Computed values

According to r2SCAN+rVV10 and r2SCAN, strontium dithionate (SrS2O6) (space group #146) has a largest longitudinal e of 0.14 C/m², a size of hydrostatic d of 6.7 pC/N, a largest thickness coupling k2 of 1.9 %, a largest shear thickness coupling k2 of 9.9 %, a largest clamped film e31f of 0.25 C/m² and a largest harvesting figure of 1.7 GPa.
At the r²SCAN level, Pr4NS3Cl3 (space group #186) shows a largest longitudinal e of 0.10 C/m², a largest longitudinal d of 2.3 pC/N, a largest shear d of 5.6 pC/N, a size of hydrostatic d of 0.4 pC/N, a largest longitudinal g of 17.6 mV m/N and a largest thickness coupling k2 of 0.1 %.
According to r²SCAN, KGe3TaO9 (space group #188) has a largest longitudinal e of 0.06 C/m², a largest longitudinal d of 0.7 pC/N, a largest shear d of 1.4 pC/N, a size of hydrostatic d of 0.0 pC/N, a largest longitudinal g of 9.0 mV m/N and a largest thickness coupling k2 of 0.0 %.
According to r²SCAN, LiNbO3-type magnesium metastannate has a largest longitudinal e of 0.44 C/m², a largest longitudinal d of 1.1 pC/N, a largest shear d of 1.3 pC/N, a size of hydrostatic d of 2.2 pC/N, a largest longitudinal g of 10.2 mV m/N and a largest thickness coupling k2 of 0.6 %.
At the r2SCAN+U and HSE06 level, InSnMoO6 (space group #102) shows a largest longitudinal e of 0.33 C/m², a largest longitudinal d of 1.0 pC/N, a largest shear d of 1.2 pC/N, a size of hydrostatic d of 0.6 pC/N, a largest longitudinal g of 6.5 mV m/N and a largest thickness coupling k2 of 0.2 %.
At the r²SCAN level, CaB5O7F3 (space group Cmc21) shows a largest longitudinal e of 0.39 C/m², a largest longitudinal d of 5.1 pC/N, a largest shear d of 4.4 pC/N, a size of hydrostatic d of 5.4 pC/N, a largest longitudinal g of 99.4 mV m/N and a largest thickness coupling k2 of 4.0 %.
According to r2SCAN and HSE06, Gd3CuGeS7 (space group #173) has a largest longitudinal e of 1.67 C/m², a largest longitudinal d of 44.9 pC/N, a largest shear d of 48.6 pC/N, a size of hydrostatic d of 11.5 pC/N, a largest longitudinal g of 184 mV m/N and a largest thickness coupling k2 of 18.8 %.
According to r²SCAN, silica (SiO2) (space group #122) has a largest longitudinal e of 0.13 C/m², a largest longitudinal d of 2.3 pC/N, a largest shear d of 6.4 pC/N, a size of hydrostatic d of 0.0 pC/N, a largest longitudinal g of 68.7 mV m/N and a largest thickness coupling k2 of 0.7 %.
According to r²SCAN, lithium hydrazinium fluoroberyllate (LiBeN2H5F4) (space group #33) has a largest longitudinal e of 0.36 C/m², a largest longitudinal d of 11.1 pC/N, a largest shear d of 14.2 pC/N, a largest longitudinal g of 185 mV m/N, a largest thickness coupling k2 of 3.5 % and a largest shear thickness coupling k2 of 5.3 %.
At the r2SCAN and HSE06 level, Gd3InO6 (space group #36) shows a largest longitudinal e of 0.68 C/m², a largest longitudinal d of 5.8 pC/N, a largest shear d of 12.0 pC/N, a size of hydrostatic d of 1.9 pC/N, a largest longitudinal g of 40.2 mV m/N and a largest thickness coupling k2 of 1.6 %.
At the r2SCAN+rVV10 and r2SCAN level, Sr2ZnAs2 (space group #36) shows a largest longitudinal e of 0.92 C/m², a largest longitudinal d of 29.6 pC/N, a largest shear d of 46.6 pC/N, a size of hydrostatic d of 3.3 pC/N, a largest longitudinal g of 146 mV m/N and a largest thickness coupling k2 of 8.0 %.